Simulation summary

Compound, Space group, System, measured, Theory, Remark, Result
NaB₂F₇, C2/c, -, -, r2SCAN, -, electronic part of the relative permittivity (εel) 1.65
CuFe₃KAs₄, P2, -, -, r2SCAN+rVV10, the magnetic order is undecided, largest atomic magnetic moment 2.83 μ_B; saturation magnetic polarisation Js 0.18 T; modulus of the electron spin polarization P(EF) 22 %
Rh₄LaCsGe₄(001) surface, P4/nmm, another cut, -, r2SCAN, -, specific surface energy 0.49 J/m^2
HfScAcBaO₆, R3, -, -, r2SCAN, -, computed Eg^dir 4.49 eV
CsTlN₂O₆, Pmm2, "gap: HSE06, wavelength: 589, thickness: 500", -, "an independent-particle absorption spectrum (r2SCAN, shifted to HSE06's gap)", -, computed absorption onset relative to the band gap 0.86 eV; absorption coefficient at 589 nm 0.00 per μm; photovoltaic efficiency limit for an absorber thickness of 500 nm 0.0 %; νd 37.9
L12 ScPt3, Pm-3m, -, -, PBEsol, -, "DOS within ~0.2 eV of EF 0.672 states/eV per atom; average vF 3.925 10⁵ m/s; Drude ħω_p (rms average over x, y and z) 4.859 eV; bulk resistivity × MFP, directional mean 10.30 10⁻¹⁶ Ω m²"
Ti₂DyNaO₆, R3, -, -, r2SCAN, -, hydrostatic piezoelectric charge coefficient 22.7 pC/N; lowest principal piezoelectric d coefficient (E ∥ polar axis) -0.2 pC/N; highest piezoelectric charge constant in shear 89.3 pC/N; max. thickness-shear k² 46.1 %
NaSb₃F₁₀, P6₃, -, density 4.23 g/cm³ (measured density), r2SCAN, -, D_calc 4.29 g/cm^3; signed distance to the hull of all other phases (positive above) -9 meV atom⁻¹; cohesion energy 3.84 eV per atom
GeWO₄, P2/c, -, -, r2SCAN+rVV10, -, D_calc 6.55 g/cm^3; signed distance to the hull of all other phases (positive above) 157 meV atom⁻¹; cohesion energy 5.86 eV per atom
AlMo₃, Immm, -, -, PBEsol, -, Poisson's ratio (Voigt–Reuss–Hill average) 0.302; polycrystalline longitudinal sound velocity 6.523 km s⁻¹; vt (polycrystal) 3.474 km s⁻¹; Debye temperature derived from elastic moduli 467.5 K
chalcopyrite cadmium silicon arsenide, -, -, -, r2SCAN+rVV10, -, mean atomic volume 23.7 Å³ per atom
NbMoN2, P63/mmc, -, -, PET-OMat-S (machine-learned potential), -, lowest optical phonon frequency at Γ (imaginary shown as negative) 126.3 cm-1